First-principles data

DFT (PBEsol) gives GaSrGe (P6_3/mmc) a phonon-limited resistivity at 300 K along the best direction of 83.28 μΩ cm, a ratio of the highest to the lowest resistivity by direction of 1.45, a phonon-limited resistivity at 77 K by Ziman's formula of 21.38 μΩ cm, a rise of the phonon-limited resistivity with temperature at 300 K of 0.346 % per K, a Drude lifetime of the electrons at 300 K of 5.8 fs and a plasma energy in PBEsol of 2.83 eV.